Simulation summary

Task: estimate the r²SCAN+rVV10 result for Ge32S38Te30 glass (remark: a learned potential made the glass).
Answer: lattice vibrational entropy at 300 K 4.51 k_B per atom and zero-point energy per atom 32.9 meV per atom

Q: What does r²SCAN+rVV10 give for 62.4SnO2-30.1GeO2-7.5In2O3 glass (mol%) (remark: a learned potential made the glass)?
A: The lattice vibrational entropy at 300 K is 2.35 k_B per atom and the zero-point energy per atom is 71.0 meV per atom.

Q: What does r²SCAN+rVV10 give for 45TiO2-36.7BaO-18.3Nb2O5 glass (mol%) (remark: a learned potential made the glass)?
A: The lattice vibrational entropy at 300 K is 2.65 k_B per atom and the zero-point energy per atom is 66.6 meV per atom.

Task: estimate the r²SCAN+rVV10 result for amorphous Zn80Si20 oxide (remark: a learned potential made the glass).
Answer: lattice vibrational entropy at 300 K 2.56 k_B per atom and zero-point energy per atom 69.7 meV per atom

Q: What does DFT-r2SCAN give for Co77B12Fe11 glass (remark: a learned potential made the glass)?
A: The lattice vibrational entropy at 300 K is 3.25 k_B per atom and the zero-point energy per atom is 43.5 meV per atom.

Q: What does r²SCAN+rVV10 give for Si0.81Mg0.19O0.417N0.929 glass (remark: a learned potential made the glass)?
A: The lattice vibrational entropy at 300 K is 1.40 k_B per atom and the zero-point energy per atom is 104 meV per atom.

Task: estimate the r²SCAN+rVV10 result for 30.7Al2O3-45.8SiO2-23.5BaO glass (mol%) (remark: a learned potential made the glass).
Answer: lattice vibrational entropy at 300 K 2.02 k_B per atom and zero-point energy per atom 89.5 meV per atom

Task: estimate the r²SCAN+rVV10 result for amorphous Zr81Sr19 oxide (remark: a learned potential made the glass).
Answer: lattice vibrational entropy at 300 K 2.44 k_B per atom and zero-point energy per atom 64.7 meV per atom

Q: What does r²SCAN+rVV10 give for 70.1SiO2-20.1Al2O3-9.7P2O5 glass (mol%) (remark: a learned potential made the glass)?
A: The lattice vibrational entropy at 300 K is 1.73 k_B per atom and the zero-point energy per atom is 102 meV per atom.

Task: estimate the r²SCAN+rVV10 result for amorphous B80H20 at 1.748 g/cm³ (remark: a learned potential made the glass; the alloy has partly unmixed).
Answer: lattice vibrational entropy at 300 K 0.809 k_B per atom and zero-point energy per atom 148 meV per atom

Q: What does DFT-r2SCAN give for amorphous Ni65Ta30B5 (remark: a learned potential made the glass; some cells are partly ordered)?
A: The lattice vibrational entropy at 300 K is 3.85 k_B per atom and the zero-point energy per atom is 35.4 meV per atom.

Task: estimate the r²SCAN+rVV10 result for amorphous Ge28As26Sb15Se31 (remark: a learned potential made the glass).
Answer: lattice vibrational entropy at 300 K 4.80 k_B per atom and zero-point energy per atom 26.6 meV per atom

Task: estimate the r²SCAN+rVV10 result for amorphous Zn57Si22Sn21 oxide (remark: a learned potential made the glass).
Answer: lattice vibrational entropy at 300 K 2.42 k_B per atom and zero-point energy per atom 72.8 meV per atom

Task: estimate the r²SCAN+rVV10 result for 61SiO2-22Al2O3-17.1TiO2 glass (mol%) (remark: a learned potential made the glass).
Answer: lattice vibrational entropy at 300 K 1.74 k_B per atom and zero-point energy per atom 95.8 meV per atom

Task: estimate the r²SCAN+rVV10 result for Ge18Se82 glass (remark: a learned potential made the glass).
Answer: lattice vibrational entropy at 300 K 5.03 k_B per atom and zero-point energy per atom 26.9 meV per atom

Task: estimate the r²SCAN+rVV10 result for As29Si22Ge19Se30 glass (remark: a learned potential made the glass).
Answer: lattice vibrational entropy at 300 K 4.11 k_B per atom and zero-point energy per atom 35.5 meV per atom